First-principles data

HfZrTa2V4Ge4 (space group I4mm)
functional: HSE06
volume of the unit cell: 377.5 Å³
number of formula units Z: 2

K2SnSe3 (space group P-1)
functional: r²SCAN+rVV10
volume of the conventional unit cell: 390.1 Å³
number of formula units Z: 2